crystal & symmetry & system & theory & remark & result \\
\hline
monoclinic Sb$_2$OTe$_2$ & No. 12 & - & r²SCAN+rVV10 & - & calculated band gap 0.2 eV \\
monoclinic AgPbCl$_3$ & No. 8 & - & r²SCAN shifted to the HSE06 gap+SOC & - & long-wavelength index of refraction 2.09; high-frequency dielectric constant 4.38; real refractive index (589 nm) 2.20; Δn (long-wavelength limit) 0.084; Δn at 589 nm 0.110; Abbe number V$_d$ 13 \\
stannite-type Cu$_2$CdSnS$_4$ & - & - & WC & doubtful: it includes the strain energy of another functional's geometry & formation energy per atom -0.4 eV atom⁻¹ \\
monoclinic YSc$_4$S$_4$ & No. 12 & - & DFT-r2SCAN & - & incompressibility 88 GPa \\
orthorhombic La$_2$ScTiGe$_2$ & No. 71 & - & DFT-r2SCAN & - & V/N 25 Å³/atom \\
tetragonal Y$_2$NiAl$_4$Si$_2$ & No. 139 & neutral antisite Ni on the Si sublattice, simulation box of 36 atoms & DFT-HSE06 & - & density of states within about 0.4 eV of the Fermi energy 0.273 states/eV per atom \\
HfZr2Ni & Cmcm & - & DFT-r2SCAN & - & density of states at the Fermi level with spin-orbit coupling 1.08 per eV per atom; E$_{coh}$ with spin-orbit coupling 5.67 eV atom⁻¹ \\
orthorhombic HfCrFe & No. 74 & - & DFT-r2SCAN & - & resistivity × MFP, worst axis 15.0 ×10⁻¹⁶ Ω m²; current spin polarization 26 % \\